DFT results

Sr6Au5As in Immm by DFT-r2SCAN → unit cell volume (24 atoms) 665.0 Å³, volume per atom 27.71 Å³
KBaPd3Au in R3m, #160 by DFT-r2SCAN → unit cell volume (hexagonal axes) 384.5 Å³, number of atoms in the cell 18, volume per atom 21.36 Å³
K2LaYO4 in P2/m by DFT (LDA) → unit cell volume 130.6 Å³, number of atoms in the cell 8
TaAsSe in Immm by DFT-PBEsol → unit cell volume (Z = 4) 220.7 Å³, volume per atom 18.39 Å³